Within PET-MAD-S 1.6 (machine-learned potential), Na2AuScF6 (space group Fm-3m, No. 225) is found to have a cell volume of 681.4 Å³, a number of formula units Z of 4 and a volume per atom of 17.04 Å³.

Within PBEsol, Cs2SeO3 (space group P-3m1) is found to have a cell volume V (12 atoms) of 295.3 Å³ and a volume per atom of 24.61 Å³.

Within PBEsol, GaAl5P6 (space group P-4m2, No. 115) is found to have a unit-cell volume (Z = 1) of 245.0 Å³.

RuSi2 (space group Fm-3m, No. 225) was studied in r²SCAN, where its unit-cell volume (12 atoms) equals 179.8 Å³.

Within LDA, MgPSe3 (space group R-3, No. 148) is found to have a cell volume (hexagonal axes) of 673.8 Å³ and a number of atoms in the cell of 30.

Within PBE, KLiHI (space group P4mm, No. 99) is found to have a volume of the conventional unit cell of 113.1 Å³, a number of formula units Z of 1 and a volume per atom of 28.26 Å³.

Within r²SCAN, La5As4Bi (space group R-3m, No. 166) is found to have a unit-cell volume (hexagonal axes) of 932.8 Å³, a number of formula units Z of 3 and a volume per atom of 31.09 Å³.

Within PBEsol, Ra2SH2 (space group I4/mmm) is found to have a unit cell volume (10 atoms) of 239.5 Å³.

Within r²SCAN, ScCoGa5 (space group P4/mmm) is found to have a volume of the conventional unit cell of 110.3 Å³, a number of formula units Z of 1 and a volume per atom of 15.76 Å³.

ScNiSn (space group F-43m, No. 216) was studied in PBEsol, where its unit cell volume (12 atoms) equals 226.0 Å³.

Within r²SCAN, EuAl2H8 (space group I-4, No. 82) is found to have a volume of the conventional unit cell (22 atoms) of 278.3 Å³ and a volume per atom of 12.65 Å³.

Li2ZnMnF6 (space group R3) was studied in r²SCAN, where its conventional cell volume (hexagonal axes, 30 atoms) equals 317.1 Å³.

CuMg8Ni15O24 (space group Cm, No. 8) was studied in HSE06, where its cell volume V equals 878.4 Å³, its number of formula units Z equals 2 and its volume per atom equals 9.150 Å³.

Cu2Te (space group C2/m, No. 12) was studied in vdW-DF3-opt2, where its volume of the unit cell equals 221.4 Å³ and its number of atoms in the cell equals 12.

VTiSiC3 (space group P3m1, No. 156) was studied in HSE06, where its volume of the conventional unit cell equals 68.62 Å³, its number of atoms in the cell equals 6 and its volume per atom equals 11.44 Å³.

Within r²SCAN, Ca5Te3SSe (space group Cm, No. 8) is found to have a unit cell volume (20 atoms) of 584.4 Å³.